| Compound | Symmetry | Method | Excess energy of a freestanding 1D chain over the lowest-energy crystal [meV/Å] |
|---|---|---|---|
| TeSe | P3121 | optB86b-vdW | 219 |